Simulation summary

We ran DFT-r2SCAN on SnRb4O4(110) [P212121] and found that its surface energy γ is 0.3 J m⁻². We ran DFT-r2SCAN on MgBaGe(001) [P4/nmm] (outermost layer Ba, subsurface Ge) and found that its surface energy γ is 0.3 J m⁻². We ran DFT-r2SCAN on Au5Ta(10-10) [P-62m] (17.1 Å film) and found that its surface energy γ is 1.3 J m⁻². We ran DFT-r2SCAN on Zn3CuBa4Si19(13-41) [R3c] and found that its surface energy γ is 1.0 J m⁻². We ran DFT-r2SCAN on BiCa2O4(311) [Fd-3m] (outermost layer O (out of 4 O), subsurface a half layer of Ca, 3 O (out of 4 O) and Bi) and found that its surface energy γ is 0.7 J m⁻². We ran DFT-r2SCAN on Ni3CoP8(10-11) [R-3] (no spin) and found that its surface energy γ is 1.2 J m⁻². When the (11-20) surface of TiNbC [R3m] (7.7 Å film) is calculated with optPBE-vdW (remark: doubtful: it includes the strain energy of another functional's geometry), the surface energy γ is 3.1 J m⁻². When Al8CoZr2(100) [P4/mmm] (no spin) is calculated with DFT-r2SCAN, the surface energy γ is 1.7 J m⁻². We ran DFT-r2SCAN on Cu3Au-type Ir3Zr(100) (outermost layer a half layer of Ir, subsurface ZrIr) and found that its surface energy γ is 3.0 J m⁻². We ran DFT-r2SCAN on RuGaSbO6(110) [P42nm] (outermost layer 3 O, subsurface Ga2Ru2Sb2O6) and found that its surface energy γ is 1.3 J m⁻². We ran r2SCAN+rVV10 on GaInI3(111) [P21/c] and found that its surface energy γ is 0.2 J m⁻². We ran DFT-r2SCAN on CdMg4S5(100) [I-4m2] and found that its surface energy γ is 0.6 J m⁻². We ran DFT-PBEsol on the (10-11) surface of Ag2Al3 [R-3m] (7.6 Å film) and found that its surface energy γ is 1.1 J m⁻². We ran DFT-r2SCAN on Ga2In6Sr3BaGe15(01-12) [R3] (remark: may be polar) and found that its surface energy γ is 0.7 J m⁻². We ran DFT-r2SCAN on the (100) surface of Fe2GeO4 [Fd-3m] and found that its surface energy γ is 1.1 J m⁻². When AlMnY(031) [Imma] is calculated with DFT-r2SCAN, the surface energy γ is 1.5 J m⁻². When the (100) surface of ferropseudobrookite (iron dititanate) (outermost layer a half layer of FeTi2O5, subsurface FeTi2O5) is calculated with r2SCAN+U, the surface energy γ is 0.9 J m⁻². When W3B2(111) [Cmmm] is calculated with DFT-r2SCAN, the surface energy γ is 2.8 J m⁻². We ran DFT-PBEsol on WC-type niobium nitride(30-31) [P-6m2] and found that its surface energy γ is 3.0 J m⁻². When the (011) surface of Na2CoAlO4 [P2/c] (no spin) is calculated with DFT-r2SCAN, the surface energy γ is 1.6 J m⁻². When Sc4GeTe3(110) [Cmmm] (outermost layer a half layer of Te, subsurface 2 Sc) is calculated with DFT-r2SCAN, the surface energy γ is 0.9 J m⁻². When Nb2BaKO6(110) [Fm-3m] is calculated with DFT-r2SCAN, the surface energy γ is 1.4 J m⁻². When Ga5Y3(110) [Pnma] (outermost layer Ga, subsurface a half layer of Ga, Ga and YGa) is calculated with DFT-r2SCAN, the surface energy γ is 1.3 J m⁻². When the (0001) surface of GeSb2Te4 [R-3m] is calculated with r2SCAN+rVV10, the surface energy γ is 0.2 J m⁻².